DFT results

CaI2·2H2O in C2/m; r2SCAN+rVV10; electron DOS mass mde: 0.44 m₀; CB effective density of states at 300 K: 7.2e+18 cm^-3; CB1–CB2 separation: 0.03 eV; mh*: 1.1 m₀; density of states effective mass of holes: 2.4 m₀; effective density of states for holes at T = 300 K: 9.3e+19 cm^-3